Computed values

Calculations on GeHgSe2 (P-6m2, hexagonal) with rVV10 yield a cell volume V of 259.6 Å³ and a number of formula units Z of 2.
With r2SCAN meta-GGA, we obtain for Ba2Ga7Pd (P-4m2, tetragonal) a cell volume V (10 atoms) of 220.8 Å³.
Calculations on AcLuNa2Se4 (P2/m, monoclinic) with optB86b-vdW yield a cell volume V (Z = 1) of 218.2 Å³.
Calculations on Ge2Li4O12Si3 (R-3c, rhombohedral) with r2SCAN meta-GGA yield a cell volume V (hexagonal axes) of 1293 Å³ and a number of atoms in the cell of 126.
With DFT-LDA, we obtain for NVZr (P3m1, trigonal) a cell volume V (3 atoms) of 38.46 Å³.
Calculations on BaSrHgSb2 (Cmc21) with HSE06 hybrid DFT yield a cell volume V of 708.5 Å³ and a number of atoms in the cell of 20.
With optB88-vdW, we obtain for CoCu (P3m1, trigonal) a cell volume V (6 atoms) of 67.86 Å³.
Calculations on La6ThY (Fm-3m, cubic) with r2SCAN meta-GGA yield a cell volume V (32 atoms) of 1142 Å³.
Calculations on ErSi (erbium monosilicide) (Cmcm, orthorhombic) with rVV10 yield a cell volume V of 169.6 Å³ and a number of atoms in the cell of 8.
Calculations on La3Ni2O7 (La327) (I4/mmm, tetragonal) with r2SCAN meta-GGA yield a cell volume V (Z = 2) of 298.3 Å³ and a volume per atom of 12.43 Å³.
With r2SCAN+D4, we obtain for AlBLi2Se4 (I-4, tetragonal) a cell volume V (Z = 2) of 324.8 Å³ and a volume per atom of 20.30 Å³.
Calculations on Ba2Pt2Zn (I4/mmm, tetragonal) with r2SCAN meta-GGA yield a cell volume V of 290.4 Å³ and a number of atoms in the cell of 10.
With DFT-LDA, we obtain for trigonal tellurium a cell volume V of 96.31 Å³ and a number of atoms in the cell of 3.
Calculations on D023 Ag3Mg (I4/mmm, tetragonal) with r2SCAN meta-GGA yield a cell volume V of 278.8 Å³, a number of atoms in the cell of 16 and a volume per atom of 17.43 Å³.
Calculations on orthorhombic dicobalt silicide with vdW-DF-cx yield a cell volume V (12 atoms) of 124.1 Å³.
Calculations on TiRh2Zn (Pmmm) with r2SCAN+SOC yield a cell volume V of 55.78 Å³ and a number of atoms in the cell of 4.